First-principles data

GGA-PBEsol predicts that SrPdP (space group I41md) has a unit cell volume (12 atoms) of 252.4 Å³.
r2SCANh predicts that Fe3Al2Si4 (space group Cmcm) has a cell volume (Z = 4) of 432.4 Å³.
GGA-PBEsol gives Na2Ag3Cl5 (sodium silver chloride) (space group C2/m, No. 12) a volume of the unit cell of 416.6 Å³ and a number of formula units Z of 2.
r²SCAN gives Ti2SnSi3 (titanium tin silicide) (space group C222_1, No. 20) a unit cell volume of 378.2 Å³, a number of formula units Z of 4 and a volume per atom of 15.76 Å³.